NbCu3Te2S2 (No. 35) was studied in HSE06+D3, where its unit-cell volume (Z = 2) equals 353.9 Å³.

copper metasilicate (CuSiO3) (No. 11) was studied in r2SCAN+U, where its unit-cell volume (Z = 2) equals 123.4 Å³ and its volume per atom equals 12.34 Å³.

Within DFT-r2SCAN, LiPtCd2 (Fm-3m) is found to have a unit-cell volume (Z = 4) of 275.4 Å³ and a volume per atom of 17.21 Å³.

Within PET-MAD-S 1.6 (machine-learned potential), D019 Ti3Ga (P63/mmc) is found to have a unit-cell volume of 130.0 Å³ and a number of atoms in the cell of 8.

LiCu2Sc3 (No. 123) was studied in DFT-PBEsol, where its unit-cell volume (6 atoms) equals 107.6 Å³.

Within DFT-r2SCAN, Sr2KSbI2 (No. 164) is found to have a unit-cell volume of 498.0 Å³ and a number of formula units Z of 2.

Within SevenNet-0 (machine-learned potential), RhCaO3 (No. 63) is found to have a unit-cell volume (20 atoms) of 230.2 Å³.

Within DFT-r2SCAN, half-Heusler lithium zinc arsenide (No. 216) is found to have a unit-cell volume of 205.9 Å³ and a number of atoms in the cell of 12.

GeZrCSn (No. 160) was studied in rVV10, where its unit-cell volume (hexagonal axes, 12 atoms) equals 264.7 Å³ and its volume per atom equals 22.05 Å³.

Within PET-MAD-S 1.6 (machine-learned potential), Sn2Pb9Si (P3m1) is found to have a unit-cell volume (12 atoms) of 461.4 Å³.

Sn2ZrGeO8 (No. 6) was studied in rigid-ion Morse (force field), where its unit-cell volume (Z = 1) equals 138.1 Å³.

Ga3CuK2Se6 (No. 15) was studied in revPBE, where its unit-cell volume equals 2744 Å³, its number of atoms in the cell equals 96 and its volume per atom equals 28.58 Å³.